cotunnite HfO2 in Pnma / TASK / calculated E$_{g}$^dir 4.671 eV [lab value: HfO2 (phase not stated): smallest direct gap 5.9 eV]
monoclinic ordered Si$_{0.5}$Ge$_{0.5}$ (100) surface in C2, 12.3 Å film with H-terminated surfaces / HSE06 / calculated E$_{g}$^dir 2.063 eV
orthorhombic CaO$_{2}$ in Immm, at 10 GPa / HSE06 / calculated E$_{g}$^dir 4.718 eV
rhombohedral YSc$_{2}$Al$_{2}$N$_{5}$ in R3m / r2SCAN / calculated E$_{g}$^dir 1.704 eV